Simulation summary

r2SCAN predicts that Ni5ZnGa2 (Cmmm) has a work of adhesion to GaN(10−10) by r2SCAN of 1.77 J/m².